Computed values

Q: What does r2SCAN give for MgZr4Zn5 in P4/mmm?
A: The cell volume per atom is 18.2 Å^3/atom.

Task: estimate the r2SCAN result for intermetallic VPd₆Pt₂ in Fmmm.
Answer: cell volume per atom 14.7 Å^3/atom

Q: What does HISS give for intermetallic Nb₂Mo₅ in C2/m?
A: The cell volume per atom is 15.9 Å^3/atom.

Q: What does PET-OMAD-S (machine-learned potential) give for Ta2Nb2CN3 in P-3m1?
A: The cell volume per atom is 10.9 Å^3/atom.